Crystal & Symmetry & Method & Result \\
\hline
KNaSe$_{2}$O$_{7}$ & P$\bar{1}$, no. 2 & r²SCAN & unit cell volume (Z = 2) 331.8 Å³ \\
CsRb2NaF4 & Imm2 & PBE0 & cell volume (16 atoms) 356.2 Å³; volume per atom 22.26 Å³ \\
Ge4SSe3 & Pm & rev-vdW-DF2 & unit cell volume 183.6 Å³; number of formula units Z 1; volume per atom 22.95 Å³ \\
NbMoMn$_{3}$P$_{5}$ & P$\bar{6}$m2, no. 187 & r2SCAN+rVV10 & cell volume (Z = 2) 282.8 Å³; volume per atom 14.14 Å³ \\
Y$_{3}$Ni & Cmcm, no. 63 & MACE-MPA-0 (machine-learned potential) & unit-cell volume 423.4 Å³; number of formula units Z 4 \\
Sc$_{2}$Pb & P6$_{3}$/mmc, no. 194 & HSE12+SOC & unit cell volume (6 atoms) 139.0 Å³; volume per atom 23.17 Å³ \\
ZrSeTe & P$\bar{6}$m2, no. 187 & PBE+D3(BJ) & unit-cell volume (Z = 2) 160.0 Å³ \\
CaBiO$_{2}$Cl & P2$_{1}$/m, no. 11 & HSE06 & cell volume (10 atoms) 200.1 Å³ \\
Mg$_{2}$C & Fm$\bar{3}$m, no. 225 & AFQMC & unit cell volume 160.5 Å³; number of atoms in the cell 12 \\
CaMg5Se6 & C2/m & GGA-PBEsol & unit cell volume (Z = 2) 505.9 Å³; volume per atom 21.08 Å³ \\
PbHgS2 & P-4m2 & LDA & cell volume V (Z = 1) 115.1 Å³; volume per atom 28.77 Å³ \\
Ni$_{2}$Te & P4/nmm, no. 129 & GGA-PBE & volume of the unit cell (6 atoms) 91.08 Å³; volume per atom 15.18 Å³ \\
HfZr2N3 & I4/mmm & r²SCAN & unit cell volume 143.0 Å³; number of atoms in the cell 12 \\
Cr$_{2}$CoNiAs$_{4}$ & Pmna, no. 53 & GGA-PBE & unit cell volume (16 atoms) 240.3 Å³ \\
Au$_{2}$InGa$_{4}$ & C2/m, no. 12 & GGA-PBEsol & conventional cell volume (Z = 2) 272.7 Å³ \\
ThNBr & P4/nmm, no. 129 & optB88-vdW & conventional cell volume (6 atoms) 129.1 Å³ \\